{"formula": "P42/mnm SnO2(100) on P21/c Pb2O3(100)", "xc": "r2SCAN+rVV10 with HSE06 band edges", "valence band lineup (film measured from the substrate) [eV]": -1.24, "conduction band lineup (film measured from the substrate) [eV]": -0.371}
{"formula": "cubic LaSn₃(100)/tetragonal TiGa₃(101) interface", "xc": "r2SCAN+rVV10", "interfacial work of separation [J/m²]": 2.08, "minimum interfacial distance [Å]": 2.68, "contact potential [eV]": 0.06}
{"formula": "Ba6 Cu1 Pd2", "sg": "C2/m, No. 12", "xc": "r2SCAN+rVV10", "elastic constant C44 [GPa]": 5.2, "elastic constant C55 [GPa]": 5.7, "elastic constant C66 [GPa]": 7.7, "elastic constant C15 [GPa]": 1.8, "elastic constant C25 [GPa]": 1.2, "elastic constant C35 [GPa]": 3.9}
{"formula": "AuCu₃/CdSe(101̄0)", "xc": "r2SCAN", "specific interfacial energy [J/m²]": 0.94}